First-principles data

PdAl4 (space group Ccce) was studied in PET-OMat-S (machine-learned potential), where its unit cell volume (Z = 4) equals 353.3 Å³. Within rev-vdW-DF2, Al2GaInSe6 (space group Cm, no. 8) is found to have a cell volume V of 495.7 Å³ and a number of formula units Z of 2. CoFe6Mn (space group R-3m, no. 166) was studied in r²SCAN, where its volume of the conventional unit cell (hexagonal axes, 24 atoms) equals 287.5 Å³ and its volume per atom equals 11.98 Å³. Within r²SCAN, Mg2Sn9O13 (space group C2/m) is found to have a volume of the unit cell of 726.7 Å³, a number of formula units Z of 2 and a volume per atom of 15.14 Å³. CuAu2Mg3 (space group Cmmm, no. 65) was studied in HSE06, where its unit-cell volume equals 205.3 Å³ and its number of formula units Z equals 2. Within r2SCAN+rVV10, PdS2 (space group P21/c, no. 14) is found to have a unit cell volume (18 atoms) of 343.1 Å³ and a volume per atom of 19.06 Å³. In4Pd2Sc3 (space group P-6, no. 174) was studied in rev-vdW-DF2, where its unit cell volume equals 185.0 Å³ and its number of atoms in the cell equals 9. Within r2SCAN+U, VMnO3 (space group Cc, no. 9) is found to have a cell volume (Z = 4) of 207.2 Å³. Within PBEsol, Ti2SiGe (space group Pmmm, no. 47) is found to have a volume of the conventional unit cell of 59.50 Å³ and a number of formula units Z of 1. MnRu3Co2 (space group Amm2) was studied in r²SCAN, where its unit cell volume (Z = 2) equals 143.5 Å³ and its volume per atom equals 11.96 Å³. Within r²SCAN, Cr3NiAl4 (space group P4/mmm) is found to have a conventional cell volume (Z = 1) of 106.7 Å³. Within GFN1-xTB (tight binding), Al4GaP4Sb (space group C2, no. 5) is found to have a conventional cell volume of 448.2 Å³ and a number of formula units Z of 2. CrVO4-type AlPO4 was studied in r2SCAN+rVV10, where its conventional cell volume equals 229.2 Å³ and its number of atoms in the cell equals 24. Bi2BaLi4 (space group R-3m, no. 166) was studied in HSE06, where its conventional cell volume (hexagonal axes, Z = 3) equals 543.7 Å³. BiRbSeTe (space group R3m, no. 160) was studied in MACE-MPA-0 (machine-learned potential), where its unit cell volume (hexagonal axes) equals 439.7 Å³ and its number of atoms in the cell equals 12. Within HSE06, KGaBiH (space group P3m1) is found to have a unit cell volume of 105.8 Å³ and a number of atoms in the cell of 4. NbRhO4 (space group I41md, no. 109) was studied in r²SCAN, where its unit cell volume (Z = 4) equals 269.4 Å³. Ir2NiHf (space group P4/mmm, no. 123) was studied in r²SCAN, where its unit cell volume equals 58.16 Å³, its number of atoms in the cell equals 4 and its volume per atom equals 14.54 Å³. Al3Co3Nb2 (space group P4mm, no. 99) was studied in r²SCAN, where its cell volume V (8 atoms) equals 109.0 Å³. Sc4CNS2 (space group P2/m, no. 10) was studied in r2SCAN+D3(BJ), where its unit-cell volume equals 116.1 Å³ and its number of formula units Z equals 1. Within HSEsol, AlMg2Li3Y3La3 (space group Imm2, no. 44) is found to have a volume of the conventional unit cell of 660.8 Å³ and a number of formula units Z of 2. Within r²SCAN, Ni4LaGe (space group Cmmm, no. 65) is found to have a unit cell volume (Z = 2) of 174.5 Å³. SnTiSSe3 (space group Cm, no. 8) was studied in rVV10, where its cell volume equals 585.9 Å³ and its number of formula units Z equals 4. Within r²SCAN, AlInZn3N4 (space group Pna21, no. 33) is found to have a unit cell volume (Z = 8) of 874.1 Å³ and a volume per atom of 12.14 Å³. Within MACE-MPA-0 (machine-learned potential), Mn2Np (space group Fd-3m, no. 227) is found to have a unit-cell volume of 379.2 Å³ and a number of atoms in the cell of 24. Within r2SCAN+U+rVV10, HfCoCl6 (space group C2/c, no. 15) is found to have a conventional cell volume of 781.4 Å³ and a number of formula units Z of 4. Within rVV10, MoWS3Te (space group P3m1, no. 156) is found to have a unit-cell volume of 121.8 Å³ and a number of atoms in the cell of 6. Within r²SCAN, Au4PdLa (space group P-6m2, no. 187) is found to have a cell volume V (Z = 1) of 122.8 Å³. Within r2SCAN+rVV10, Pu2URb2S6 (space group C2/m, no. 12) is found to have a unit cell volume of 672.3 Å³ and a number of atoms in the cell of 22. Rb3Sc2AlSb3H3 (space group R3) was studied in PET-MAD-S 1.6+D3(BJ) (machine-learned potential), where its conventional cell volume (hexagonal axes) equals 1032 Å³ and its number of atoms in the cell equals 36. Within r²SCAN, HfBiNd2O4 (space group P4/mmm, no. 123) is found to have a unit cell volume of 139.6 Å³ and a number of atoms in the cell of 8. Within r²SCAN, NaNpS2 (space group I41/amd) is found to have a unit cell volume (16 atoms) of 381.6 Å³ and a volume per atom of 23.85 Å³.